Computed values

PBEsol predicts that Zn3S2Se (space group R3) has a unit cell volume (hexagonal axes, Z = 6) of 729.5 Å³.

r²SCAN gives Ag2AlS3 (space group Imm2) a volume of the unit cell of 260.6 Å³, a number of atoms in the cell of 12 and a volume per atom of 21.72 Å³.

r²SCAN gives Na2O6Rh2Zn (space group C2/m) a cell volume V (Z = 2) of 259.4 Å³.

PBEsol predicts that Ge6Si5Sn (space group P3m1) has a cell volume V of 268.1 Å³ and a number of formula units Z of 1.

revPBE predicts that AgClINa (space group P4/mmm) has a unit cell volume of 118.4 Å³ and a number of atoms in the cell of 4.

r²SCAN predicts that Cu3S2Se2Ta (space group Cmm2) has a volume of the conventional unit cell of 346.6 Å³ and a number of formula units Z of 2.

r²SCAN predicts that AlPSe2Te2 (space group P1) has a conventional cell volume (6 atoms) of 183.8 Å³ and a volume per atom of 30.63 Å³.

rVV10 predicts that As2Ge2S2Te3 (space group R3m) has a cell volume V (hexagonal axes, 27 atoms) of 722.0 Å³.

HSE06 gives Sc3Ga5O12 (space group Ia-3d) a unit cell volume of 1706 Å³ and a number of atoms in the cell of 160.

r²SCAN+D3(BJ) gives MoReS8TiW (space group Pmm2) a cell volume of 213.7 Å³ and a number of formula units Z of 1.

PBEsol predicts that ZrB12 (zirconium dodecaboride) (space group Fm-3m) has a conventional cell volume (Z = 4) of 399.3 Å³ and a volume per atom of 7.679 Å³.

PBEsol predicts that Ba2SiS4 (barium thiosilicate) (space group Ama2) has a cell volume V of 768.0 Å³ and a number of atoms in the cell of 28.

SevenNet-l3i5 (machine-learned potential) predicts that Sn3Ge3N8 (space group P-6) has a volume of the conventional unit cell of 208.2 Å³ and a number of formula units Z of 1.

HSEsol gives RaBaTi2Se6 (space group Pmn21) a volume of the conventional unit cell (20 atoms) of 512.4 Å³.

PBE+U gives Ba3Cr2MnO9 (space group C2) a volume of the conventional unit cell (30 atoms) of 407.4 Å³ and a volume per atom of 13.58 Å³.

PBE gives Ga4SSeTe2 (space group Pm) a unit cell volume of 235.5 Å³ and a number of formula units Z of 1.